Computed values

formula; space group; theory; result
MgHg4S3Te2; R3m, no. 160; DFT-LDA; "volume of the conventional unit cell (hexagonal axes) 840.2 Å³; number of formula units Z 3"
Ru2NiSi2; P3m1, no. 156; MACE-MPA-0 (machine-learned potential); "conventional cell volume 147.2 Å³; number of atoms in the cell 10"
Ag3PSe4; P-43m, no. 215; BLYP; "unit cell volume 224.5 Å³; number of atoms in the cell 8"
Sc2TaB2; C2/c; r²SCAN; volume of the conventional unit cell (20 atoms) 326.5 Å³
ScTi; Pbcm, no. 57; r²SCAN+rVV10; "unit-cell volume 170.1 Å³; number of atoms in the cell 8"
A15 Nb3Pt; -; PET-OMat-S (machine-learned potential); "unit cell volume 140.6 Å³; number of atoms in the cell 8"
SrAgAsO4; Pnma, no. 62; HSE; unit cell volume (Z = 4) 429.0 Å³
NiAu2Zn3; P4/mmm, no. 123; BEEF-vdW; "unit cell volume (6 atoms) 91.41 Å³; volume per atom 15.24 Å³"
KCaBi; P4/nmm; PET-OMAD-S+D3(BJ) (machine-learned potential); unit cell volume (6 atoms) 221.0 Å³
Fe2Co3Ir7; Cmmm; GGA-PBEsol; "unit cell volume 303.8 Å³; number of atoms in the cell 24"
Cd3Hg3Se5Te; P3m1; r²SCAN+D4+SOC; unit-cell volume (12 atoms) 355.7 Å³
As2S3; Pnma, no. 62; r²SCAN+D3(BJ)-ATM; "conventional cell volume 442.6 Å³; number of formula units Z 4"
La2ScInO6; P21/c, no. 14; MACE-MPA-0+D3(BJ) (machine-learned potential); unit cell volume (Z = 2) 273.8 Å³
fluorite-type LaH2; Fm-3m, no. 225; PET-OMAD-S (machine-learned potential); volume of the unit cell (12 atoms) 174.9 Å³
Be2Si2AsP3; C2, no. 5; r²SCAN; "unit cell volume 275.5 Å³; number of formula units Z 2"
In; I-43d, no. 220; r²SCAN; unit cell volume (12 atoms) 318.4 Å³